r²SCAN with HSE06's opening gives amorphous SiO₂/largely crystalline HfO₂ with an oxide layer whose cations are 75% Po and 25% Ra (remark: a learned potential made the glass) a theoretical slab energy gap (E_c − E_v) of 3.503 eV.